{"formula": "CrNi₅Sb", "sg": "P4/mmm", "xc": "DFT (r2SCAN)", "imaginary part of the interband dielectric function at 0.5 eV": 85, "imaginary part of the interband dielectric function at 0.75 eV": 76, "imaginary part of the interband dielectric function at 1 eV": 55, "imaginary part of the interband dielectric function at 1.25 eV": 51, "imaginary part of the interband dielectric function at 1.5 eV": 46, "imaginary part of the interband dielectric function at 2 eV": 27}
{"formula": "MnRhPtGa", "sg": "I-4m2", "xc": "DFT (r2SCAN)", "formation energy [eV per atom]": -0.7}
{"formula": "Ca₂MoO₅", "sg": "C2", "case": "valence-band holes", "xc": "r2SCAN + spin-orbit coupling", "300 K Seebeck coefficient when doped to 1e+18 carriers per cubic centimeter [uV/K]": 690, "300 K Seebeck coefficient when doped to 1e+19 carriers per cubic centimeter [uV/K]": 492, "300 K Seebeck coefficient when doped to 1e+20 carriers per cubic centimeter [uV/K]": 297, "300 K Seebeck coefficient when doped to 1e+21 carriers per cubic centimeter [uV/K]": 126}
{"formula": "NaMnO4", "sg": "P21/c", "xc": "r2SCAN+rVV10", "modulus of rigidity (G) [GPa]": 14, "Young's modulus E [GPa]": 37}
{"formula": "Ba₅SSe₄", "sg": "Immm", "case": "+0.8% uniaxial strain along [010]", "xc": "DFT (r2SCAN)", "wavenumber of the lowest-lying optical phonon at the Brillouin zone centre (negative if imaginary) [cm-1]": 50.88, "direction-averaged optical dielectric constant": 4.668, "long-wavelength refractive index n∞ averaged over polarisation directions": 2.160}
{"formula": "Pd3RhTe6", "sg": "R3", "xc": "DFT (r2SCAN)", "modulus of rigidity (G) [GPa]": 18.8, "Young's modulus E [GPa]": 52.4, "Poisson's ratio ν": 0.40, "mass density [g/cm³]": 8.05, "bulk modulus of elasticity [GPa]": 80.0, "elastic anisotropy (universal index)": 1.3}
{"formula": "Ia-3 Y2O3(110) on F-43m CdSe(110)", "xc": "r2SCAN+rVV10 with HSE06 band edges", "valence band lineup (Y₂O₃ measured from CdSe) [eV]": -1.21, "conduction band lineup (Y₂O₃ measured from CdSe) [eV]": 3.07}
{"formula": "Bi₅Sn₂O₁₂", "sg": "C2/m", "xc": "DFT (r2SCAN)", "average partial charge on bismuth by Bader partitioning [e]": 2.00, "average partial charge on tin by Bader partitioning [e]": 2.53, "average partial charge on oxygen by Bader partitioning [e]": -1.26}
{"formula": "Ca₂LaNi", "sg": "Amm2", "xc": "DFT (r2SCAN)", "zz component of the La electric-field-gradient tensor in its principal axis system [×10²¹ V/m²]": -7.17, "La quadrupolar asymmetry parameter ηQ": 0.12, "magnitude of the La quadrupole coupling constant [MHz]": 35.7, "frequency of the uppermost La NQR line [MHz]": 7.65, "zz component of the Ni electric-field-gradient tensor in its principal axis system [×10²¹ V/m²]": -7.91, "Ni quadrupolar asymmetry parameter ηQ": 0.29}
{"formula": "Hg₄MgS₄Se", "sg": "R3m", "xc": "mBEEF", "computed bandgap [eV]": 0.3}
{"formula": "Na₃Th₂PuN₆", "sg": "C2/m", "xc": "DFT (r2SCAN)", "V/N [A^3/atom]": 16}
{"formula": "LiSrMoF₆", "sg": "P312", "xc": "hybrid DFT (HSE06)", "computed Eg^dir [eV]": 4.84}